First-principles data

When Cl2 I1 V1 in Cmcm, orthorhombic is calculated with optPBE-vdW, the unit cell volume is 466.1 Å³ and the number of atoms in the cell is 16.
When Br2 Cd1 Cl1 Cs1 in P21/m, monoclinic is calculated with r²SCAN+D3(BJ)-ATM, the volume of the conventional unit cell (10 atoms) is 342.2 Å³.
We ran DFT-r2SCAN on As4 Ni3 Pd1 Ti2 Zr1 in Pm, monoclinic and found that its cell volume V (Z = 1) is 172.5 Å³.
When LiNbBr3 in P63/mmc is calculated with revPBE, the cell volume is 344.8 Å³ and the number of atoms in the cell is 10.
When ordered PtGe0.25Si0.75 in Cmc21, orthorhombic is calculated with DFT-r2SCAN, the unit cell volume (32 atoms) is 494.2 Å³.
When Al1 Cd1 Lu1 in P63mc, hexagonal is calculated with DFT-r2SCAN, the unit cell volume is 130.1 Å³ and the number of atoms in the cell is 6.
When Pd1 V1 in P4/mmm, tetragonal is calculated with DFT-PBEsol, the volume of the conventional unit cell (2 atoms) is 27.22 Å³.
We ran DFT-PBEsol on Ba1 Pt1 Si3 in I4mm, tetragonal and found that its unit cell volume is 191.7 Å³, its number of atoms in the cell is 10 and its volume per atom is 19.17 Å³.
When Co4 Fe1 Pd3 in I4/mmm, tetragonal is calculated with DFT-PBEsol, the unit cell volume (16 atoms) is 195.8 Å³.
When Hf1 O4 Sn1 in Cmmm, orthorhombic is calculated with DFT-PBEsol, the unit cell volume is 147.8 Å³ and the number of formula units Z is 2.
When Mg9 Nb7 O24 in R3, rhombohedral is calculated with DFT-r2SCAN, the unit cell volume (hexagonal axes) is 1318 Å³ and the number of atoms in the cell is 120.
We ran DFT-PBEsol on ordered Ba0.5Ca0.5SnO3 in Imm2, orthorhombic and found that its cell volume V (20 atoms) is 266.5 Å³.
We ran optB86b-vdW on Ge3 I5 Te1 Tl1 in P3m1, trigonal and found that its unit cell volume (Z = 1) is 348.7 Å³.
When N1 V1 Zr1 in P4/nmm, tetragonal is calculated with DFT-r2SCAN, the volume of the conventional unit cell (Z = 2) is 76.50 Å³ and the volume per atom is 12.75 Å³.
When Mo1 O7 W1 Zr1 in P-1, triclinic is calculated with r²SCAN+rVV10, the volume of the conventional unit cell is 941.6 Å³ and the number of atoms in the cell is 80.
When O8 Ra3 Tc2 in R-3m, rhombohedral is calculated with DFT-r2SCAN, the unit cell volume (hexagonal axes) is 698.1 Å³ and the number of atoms in the cell is 39.
When Hf6 O14 in P-1, triclinic is calculated with r²SCAN+rVV10, the volume of the unit cell is 480.8 Å³ and the number of atoms in the cell is 40.
We ran DFT-HSE06 on Ag1 Hg1 Li1 Se4 Si1 in I-4, tetragonal and found that its unit cell volume (16 atoms) is 399.7 Å³.
We ran r²SCAN+SOC on In3 N2 Sn2 Ti1 in P3m1, trigonal and found that its unit cell volume is 157.2 Å³ and its number of formula units Z is 1.
When Co1 Fe5 Mn4 in P4mm, tetragonal is calculated with DFT-r2SCAN, the unit cell volume is 125.9 Å³ and the number of atoms in the cell is 10.
When CoRu3AgCd3 in P4mm is calculated with WC (remark: doubtful), the unit cell volume is 125.2 Å³ and the number of formula units Z is 1.
When Ac3VO7 in P63 is calculated with DFT-r2SCAN, the unit-cell volume is 362.8 Å³ and the number of atoms in the cell is 22.
When CaLaAlSiN4 in P21 is calculated with DFT-HSE06, the cell volume (Z = 2) is 207.4 Å³.
We ran PET-OMAD-S+D3(BJ) (machine-learned potential) on Ga1 In1 P2 in P3m1, trigonal and found that its unit cell volume is 176.8 Å³, its number of formula units Z is 2 and its volume per atom is 22.10 Å³.
When Co1 Ge4 Tc3 in R3, rhombohedral is calculated with DFT-r2SCAN, the volume of the unit cell (hexagonal axes) is 337.7 Å³ and the number of formula units Z is 3.
We ran optB88-vdW on Hf3 Se4 Te2 in C2/m, monoclinic and found that its unit cell volume (Z = 2) is 494.3 Å³.
We ran DFT (LDA) on Ge2 S5 Sb1 Sc1 in P3m1, trigonal and found that its volume of the unit cell is 180.2 Å³ and its number of atoms in the cell is 9.
We ran SevenNet-l3i5 (machine-learned potential) on O1 Rb1 in Immm, orthorhombic and found that its unit cell volume is 186.9 Å³ and its number of atoms in the cell is 8.
We ran DFT-r2SCAN on Sc5NCl8 in C2/m and found that its volume of the unit cell (28 atoms) is 578.8 Å³.
We ran DFT-r2SCAN on Au2 Pd8 Y1 in C2/m, monoclinic and found that its unit-cell volume (22 atoms) is 356.6 Å³.
When Ca2GeTe4 in P21/m is calculated with DFT-PBEsol, the unit cell volume (14 atoms) is 432.1 Å³ and the volume per atom is 30.86 Å³.
When Fe9Ti3O16 in P1 is calculated with r²SCAN+U, the volume of the conventional unit cell is 308.8 Å³ and the number of formula units Z is 1.